DFT results

Compound, Space group, Theory, Calculated E_g (direct) [eV], Hole effective mass (harmonic mean over directions) [m0]
C5H8Te3, C2/c, HSE06+D3, 1.654, 1.543